crystal; space group; method; bulk modulus B [GPa]
Nb4AgSnC2; P-6m2; r2SCAN; 167
ordered Ga1.5Al0.5O3; Pna2_1; r2SCAN+rVV10; 212
Y2Hf2N3; R-3m; r2SCAN; 148
Ta6FeAl2; P-62m; MACE-MPA-0 (machine-learned potential); 180
Rb5OIBr2; Immm; r2SCAN+rVV10; 15
BaGa2B2O7; Cmcm; r2SCAN; 89
Y2Cu2O5; Pna21; r2SCAN+U; 130
W2MoS6; P3m1; r2SCAN+rVV10; 59